Task: estimate the r2SCAN result for NiCu₂In in P4/mmm, tetragonal.
Answer: resistivity times mean free path, ρλ (in the basal plane) 7.663 10⁻¹⁶ Ω m² and resistivity times mean free path, ρλ (along c) 8.677 10⁻¹⁶ Ω m²

Q: What does PBEsol give for Zr₂WMo₃ in R3̄m, rhombohedral?
A: The resistivity times mean free path, ρλ (in the basal plane) is 11.39 10⁻¹⁶ Ω m², the resistivity times mean free path, ρλ (along c) is 12.52 10⁻¹⁶ Ω m², the Poisson's ratio (Hill average) is 0.351, the longitudinal speed of sound in a polycrystal is 5.470 km/s, the transverse speed of sound in a polycrystal is 2.620 km/s and the elastic Debye temperature is 335.5 K.

Q: What does r2SCAN give for NbS (niobium(II) sulfide) in I4₁md, tetragonal?
A: The resistivity times mean free path, ρλ (in the basal plane) is 9.763 10⁻¹⁶ Ω m² and the resistivity times mean free path, ρλ (along c) is 16.99 10⁻¹⁶ Ω m².

Task: estimate the r2SCAN+D3(BJ)-ATM+SOC result for CaRhN in P4/mmm.
Answer: resistivity times mean free path, ρλ (in the basal plane) 52.82 10⁻¹⁶ Ω m² and resistivity times mean free path, ρλ (along c) 4.202 10⁻¹⁶ Ω m²

Task: estimate the r2SCAN result for CdAgCu in I4mm.
Answer: resistivity times mean free path, ρλ (in the basal plane) 7.885 10⁻¹⁶ Ω m² and resistivity times mean free path, ρλ (along c) 9.096 10⁻¹⁶ Ω m²

Task: estimate the r2SCAN result for NbCu₃ in I4/mmm, tetragonal.
Answer: resistivity times mean free path, ρλ (in the basal plane) 16.98 10⁻¹⁶ Ω m² and resistivity times mean free path, ρλ (along c) 17.43 10⁻¹⁶ Ω m²

Q: What does SG4 give for AlAgCu₂ in P4mm, tetragonal?
A: The resistivity times mean free path, ρλ (in the basal plane) is 8.174 10⁻¹⁶ Ω m² and the resistivity times mean free path, ρλ (along c) is 8.616 10⁻¹⁶ Ω m².